Calculated properties

Sn₃MnNa₃Se₈ [R3̄m] by r²SCAN+rVV10 => cell volume V (hexagonal axes) 1116 Å³, number of atoms in the cell 45
MnMo₄SiB₂ [I4/mcm] by r2SCAN meta-GGA => cell volume V (Z = 4) 387.5 Å³
PbMg4SeTe4 [I4/mmm] by HSE06 hybrid DFT => cell volume V 535.4 Å³, number of atoms in the cell 20
SnPdSc₂ [P2₁/m] by r2SCAN meta-GGA => cell volume V 167.6 Å³, number of formula units Z 2
AlBeOs₂V₄ [Pm] by r2SCAN meta-GGA => cell volume V (8 atoms) 102.6 Å³
In3AlAs4 [I-42m] by r2SCAN meta-GGA => cell volume V (16 atoms) 430.6 Å³, volume per atom 26.91 Å³
Al₂TaO₈P [P222₁] by r²SCAN+rVV10 => cell volume V 391.0 Å³, number of formula units Z 2, volume per atom 16.29 Å³
Sc₂Si₂O₇ (scandium disilicate) [P2₁/c] by r2SCAN meta-GGA => cell volume V (22 atoms) 250.6 Å³
Cs₈CrO₅N₉F [P1] by r²SCAN+rVV10 => cell volume V (Z = 1) 564.0 Å³, volume per atom 23.50 Å³
ordered Rb₀.₅K₀.₅Na₀.₅Li₀.₅Te [Pmm2] by HSE06 hybrid DFT => cell volume V (6 atoms) 204.7 Å³, volume per atom 34.12 Å³
VHfMg₂ [P4/nmm] by r2SCAN meta-GGA => cell volume V 965.8 Å³, number of atoms in the cell 48
Al₈Cu₄Np [I4/mmm] by r2SCAN meta-GGA => cell volume V 390.8 Å³, number of formula units Z 2
Al₈C₃Ge₃ [C2/m] by PET-OMat-S (machine-learned potential) => cell volume V (Z = 2) 455.5 Å³
Mo₃BaTe₃ [P6₃/m] by r²SCAN-L => cell volume V 370.9 Å³, number of formula units Z 2
SnInHf [Cmcm] by HSE12s => cell volume V (12 atoms) 267.7 Å³, volume per atom 22.31 Å³
Lu₂CeSi₂C [P4/mmm] by r2SCAN meta-GGA => cell volume V (6 atoms) 125.0 Å³
Sn5GeSi2 [Cm] by GGA-PBE => cell volume V (16 atoms) 488.2 Å³
Fe₃Zr [R3̄m] by r2SCAN meta-GGA => cell volume V (hexagonal axes, Z = 9) 511.6 Å³
ZnSiO₃ (zinc metasilicate) [Amm2] by SOGGA => cell volume V (Z = 2) 130.1 Å³, volume per atom 13.01 Å³
Hg3Se2Te [P3m1] by Stillinger-Weber (force field) => cell volume V (Z = 2) 359.0 Å³
Cd₂HgTe₃ [Cc] by r²SCAN+rVV10 => cell volume V 831.4 Å³, number of atoms in the cell 24
Pb₂AcNaS₄ [Cccm] by r2SCAN meta-GGA => cell volume V (Z = 4) 860.3 Å³
Bi₂Ca₃Ba₂O₂ [P4̄m2] by DFT-LDA => cell volume V 242.0 Å³, number of atoms in the cell 9, volume per atom 26.89 Å³
KAuO₂ (potassium aurate) [C2/m] by r²SCAN+rVV10 => cell volume V 130.0 Å³, number of formula units Z 2, volume per atom 16.24 Å³
MgTa₂O₆ (magnesium tantalate) [P4₂/mnm] by GGA-PBEsol => cell volume V (Z = 2) 205.3 Å³, volume per atom 11.40 Å³
NbTa₂CN₂ [Pm] by GGA-PBE => cell volume V (Z = 1) 70.75 Å³
SnInCu₂Ni₂ [P6̄m2] by PET-OMat-S (machine-learned potential) => cell volume V 87.93 Å³, number of formula units Z 1
Zn₄MgO₅ [C2/m] by GGA-PBEsol => cell volume V 192.7 Å³, number of formula units Z 2
TiZr₂N₃ [P3̄m1] by r2SCAN meta-GGA => cell volume V (Z = 1) 67.32 Å³
Sn₈Cd₄Be₃FeP₁₆ [I4̄] by r2SCAN meta-GGA => cell volume V 1463 Å³, number of formula units Z 2
HfTa3Si2C6 [P3m1] by MS-PBEl => cell volume V (12 atoms) 158.3 Å³
Hg₂CuBS₄ [I4̄] by DFT-LDA => cell volume V 290.6 Å³, number of formula units Z 2